* Ge(BF4)2 (C2, monoclinic): HSE06 electronic permittivity 2.17, refractive index 1.47, birefringence 0.061, reflectance below the gap 0.037, electronic polarisability 8.56 Å³ per formula unit